Calculated properties

formula  symmetry  method  result
AlCdSbSe  Pca21, #29  r²SCAN+rVV10  unit cell volume (32 atoms) 912.6 Å³
CuBaLiS2  Fddd, #70  r²SCAN  unit-cell volume (Z = 16) 1566 Å³
Ga2AgLi  Fm-3m, #225  GGA-PBE  volume of the unit cell (16 atoms) 267.4 Å³
Sn3Se2I2  C2/m, #12  OFR2  volume of the conventional unit cell (14 atoms) 471.1 Å³
NiCaSi2  Cmmm, #65  TM  volume of the unit cell 262.3 Å³; number of formula units Z 4
Sc3Ti2NbN6  C2/m  r²SCAN  unit cell volume (Z = 2) 252.2 Å³
RbUO3  Pm-3m  r²SCAN+U  conventional cell volume (Z = 1) 81.55 Å³
purple plague (AuAl2)  Fm-3m, #225  r²SCAN  unit cell volume (12 atoms) 217.1 Å³; volume per atom 18.09 Å³
Be3Fe2Hf  P6/mmm, #191  r²SCAN  unit cell volume (Z = 1) 69.78 Å³; volume per atom 11.63 Å³
lithium thioindate  Pna21, #33  RPBE  conventional cell volume (Z = 4) 391.7 Å³
Pt4Hf2Mg2SbAs3  C2, #5  r²SCAN  volume of the conventional unit cell (24 atoms) 470.8 Å³
Au4Mg2Se5S3  P1, #1  GGA-PBEsol  unit-cell volume 288.3 Å³; number of formula units Z 1
Pt2Rh5Ni5  C2/m, #12  r²SCAN  cell volume V (Z = 2) 310.8 Å³
Sn2NpKCl8  P-1, #2  r²SCAN+U  volume of the unit cell 387.5 Å³; number of atoms in the cell 12; volume per atom 32.29 Å³
PbBeZn2S4  P3m1  HSE  conventional cell volume (8 atoms) 171.2 Å³
cadmium selenide  R3m, #160  GGA-PBEsol  unit cell volume (hexagonal axes, Z = 18) 1013 Å³
Ti2Cr  Cmcm  HSE  unit cell volume 180.8 Å³; number of atoms in the cell 12
Zn2Ag4Ca  I4/mmm, #139  r²SCAN  cell volume V (Z = 2) 256.7 Å³
K3Ba6SbP2O3  C2/m  GGA-PBEsol  cell volume 843.6 Å³; number of atoms in the cell 30
SnNi2Ru  Fm-3m, #225  RPBE  cell volume (16 atoms) 229.2 Å³; volume per atom 14.32 Å³
L12 Fe3Pd  Pm-3m  revPBE  unit cell volume (Z = 1) 53.19 Å³
Ni  Fm-3m  GGA-PBE  cell volume V (4 atoms) 43.53 Å³
KBaBO3  C2/m  SevenNet-0 (machine-learned potential)  cell volume V (24 atoms) 385.6 Å³; volume per atom 16.07 Å³
CoPt4CuAl2  P4/mmm  r²SCAN  cell volume V 221.1 Å³; number of formula units Z 2
Mg2TeSe  R3m  HSE06+D3  unit cell volume (hexagonal axes, 12 atoms) 341.3 Å³; volume per atom 28.44 Å³
SbSeCl  P63mc, #186  HSE06+D3(BJ)  unit cell volume 160.2 Å³; number of atoms in the cell 6; volume per atom 26.69 Å³
Hg2Cd3SeTe4  R3m, #160  r²SCAN  unit cell volume (hexagonal axes) 1021 Å³; number of atoms in the cell 30; volume per atom 34.04 Å³
Ga4In3P4As3  R3m, #160  PET-OMat-S (machine-learned potential)  unit cell volume (hexagonal axes, Z = 3) 1030 Å³; volume per atom 24.52 Å³
Zn2SeS  P-4m2, #115  GGA-PBE  cell volume 87.35 Å³; number of atoms in the cell 4
NbAlBaO5  C2/c, #15  GGA-PBEsol  volume of the unit cell 449.4 Å³; number of formula units Z 4
BaNa2NBr  P4/mmm, #123  r²SCAN  volume of the unit cell 127.4 Å³; number of atoms in the cell 5; volume per atom 25.48 Å³
ZnLiRbO2  I-4m2, #119  r²SCAN  unit cell volume 140.5 Å³; number of atoms in the cell 10